Calculated properties

According to r2SCAN, V5Mo7 (C2/m) has a bulk modulus B_0 of 242 GPa. According to r2SCAN with HSE06 band edges, fluorine replacing oxygen in scheelite-type ZrSiO4 (remark: further charges may be stable) has an E_ZPL (hole capture, initial charge 0) of 4.76 eV, a reorganisation energy λ for hole capture by a centre of charge 0 of 0.87 eV, a mean phonon energy ħω for hole capture at q = 0 of 82 meV, a Huang–Rhys factor S (lower bound, hole capture, q = 0) of 10.7, a ΔE_b (classical, nonradiative hole capture, q = 0) of 4.34 eV and a photoluminescence peak energy for radiative recombination of a valence-band hole with the defect in charge state 0 of 3.89 eV. According to r2SCAN, CaRh2Zn2B (P4/mmm) has a real part of the dielectric function at 633 nm of -0.29 and an absorptive part ε_2 of the complex permittivity for 633 nm light of 14. According to HSE06, CaMg2(SO4)3 (P63/m) has a high-frequency relative permittivity of 2.39, a refractive index of 1.55, a n_max − n_min of 0.007, a reflectivity below the band gap of 0.046 and an electronic contribution to the polarizability of 16.7 Å³ per formula unit. At the r2SCAN level, Sc2Ni2Pd (P4/mbm) shows an average Bader volume per Sc atom of 10.6 Å^3, an average Bader volume per Ni atom of 17.2 Å^3 and an average Bader volume per Pd atom of 22.5 Å^3. At the r2SCAN level, Cu2HgSiSe4 (I-42m) (remark: may be too low, without LO-TO splitting) shows a max. phonon frequency of 419 cm^-1. At the r2SCAN level, ordered Ba0.5Ca0.5Ga (P4/mmm) shows a closest Ga–Ga contact distance of 2.94 Å, a shortest Ca–Ga distance of 3.12 Å and a shortest Ba–Ga distance of 3.61 Å. At the HSE06 level, Ca3GeBr2 (Immm) shows a computed energy band gap of 0.83 eV.